Ca₂Rh (C2/m, No. 12) by r2SCAN => hull distance 35 meV/atom, cohesion energy 3.51 eV/atom, DOS at the Fermi level 0.48 per eV per atom, bare Sommerfeld coefficient 3.36 mJ/(mol K²), density 3.79 g/cm³
La₅As₄S (Immm, No. 71) by r2SCAN+rVV10 => hull distance 4 meV/atom, cohesion energy 5.63 eV/atom, DOS at the Fermi level 0.24 per eV per atom, bare Sommerfeld coefficient 5.6 mJ/(mol K²), density 5.96 g/cm³
Rb₂Na(O₂)₄ (C2/m, No. 12) by r2SCAN => hull distance 0.0 meV/atom, cohesion energy 3.05 eV/atom, DOS at the Fermi level 0.32 per eV per atom, bare Sommerfeld coefficient 8.1 mJ/(mol K²), density 2.83 g/cm³
La₆Sb₃As₂P (C2/m, No. 12) by r2SCAN+rVV10 => hull distance 22 meV/atom, cohesion energy 5.27 eV/atom, DOS at the Fermi level 0.07 per eV per atom, bare Sommerfeld coefficient 1.9 mJ/(mol K²), density 6.02 g/cm³, E_form (SOC) -1.657 eV/atom
LaZnSi (Pmmm, No. 47) by r2SCAN => hull distance 22 meV/atom, cohesion energy 4.06 eV/atom, DOS at the Fermi level 0.58 per eV per atom, bare Sommerfeld coefficient 4.08 mJ/(mol K²), density 5.73 g/cm³
Ti₅Sn₃Si (P6₃/mcm, No. 193) by r2SCAN => hull distance 0.0 meV/atom, cohesion energy 4.74 eV/atom, DOS at the Fermi level 0.65 per eV per atom, bare Sommerfeld coefficient 13.77 mJ/(mol K²), density 6.45 g/cm³, E_form (SOC) -0.537 eV/atom
Ba₅IrAg₂ (C2/c, No. 15) by r2SCAN => hull distance 47 meV/atom, cohesion energy 3.08 eV/atom, DOS at the Fermi level 0.56 per eV per atom, bare Sommerfeld coefficient 10.56 mJ/(mol K²), density 5.49 g/cm³, E_form (SOC) -0.184 eV/atom
Rb₂CuCrSe₄ (Fddd, No. 70) by r2SCAN+rVV10 => hull distance 56 meV/atom, cohesion energy 3.40 eV/atom, DOS at the Fermi level 0.45 per eV per atom, bare Sommerfeld coefficient 8.40 mJ/(mol K²), density 4.42 g/cm³